Simulation summary

ZnTi9S16 (Pc) / r²SCAN / calculated band gap: 0.00 eV
La2Zn2PSbO2 (P4mm) / GGA-PBEsol / lowest optical phonon at the zone centre (negative if imaginary): 63.12 cm⁻¹
SrCaFeO4 (I4mm) / r²SCAN+U / net magnetic moment: 0.57 μB per atom
Ca2H3Br (P-3m1) / HSE06 / calculated least direct gap: 2.84 eV / calculated band gap with spin-orbit coupling: 2.54 eV